Q: What does r²SCAN give for tetragonal Hf₂ZrCu (space group P4/mmm)?
A: The reflectivity at 450 nm is 54 %, the reflectivity at 550 nm is 58 %, the reflectivity at 633 nm is 59 % and the reflectivity at 650 nm is 59 %.

Task: estimate the r²SCAN, against HSE06's band edges result for a Cu substitutional on Ca in calciotantite (CaTa₄O₁₁).
Answer: donor ionization energy ΔED from the conduction band edge 4.21 eV, acceptor ionization energy 2.59 eV and depth of the defect's deepest level from the nearer band edge 2.52 eV

Task: estimate the r²SCAN with HSE06 band edges result for a largely disordered ScTa/a-Al₂O₃ stack (remark: a learned potential made the glass; doubtful).
Answer: φBp 4.973 eV

Q: What does r²SCAN+rVV10 shifted to the HSE06 gap give for hexagonal CaSn₂P₂ (space group P6₃/mmc)?
A: The real part of the refractive index at 589 nm with the electric field perpendicular to c is 3.94 and the index of refraction for c-polarized light (589 nm) is 3.57.

Q: What does r²SCAN give for triclinic Sr₄Nb₂O₉ (space group P-1)?
A: The formation energy is -3.2 eV per atom.

Task: estimate the r²SCAN+rVV10 result for the (100) surface plane of orthorhombic Ba₂YGaTe₅ (space group Cmc2₁) (outermost layer half a layer of Ba₂YGaTe₅, subsurface Ba₂YGaTe₅, from the bulk band edges).
Answer: conduction band minimum below the vacuum level 4.0 eV

Q: What does r²SCAN give for rhombohedral LiCa₃OsO₆ (space group R-3c)?
A: The energy above the convex hull is 0.0 meV per atom, the crystal binding energy relative to isolated atoms is 5.52 eV per atom, the density ρ is 5.17 g/cm3 and the heat of formation with spin-orbit effects included is -2.523 eV per atom.

Task: estimate the r²SCAN result for Ag2Zn (space group C2/m).
Answer: closest Zn–Zn contact distance 2.63 Å and shortest Ag–Zn bond length 2.71 Å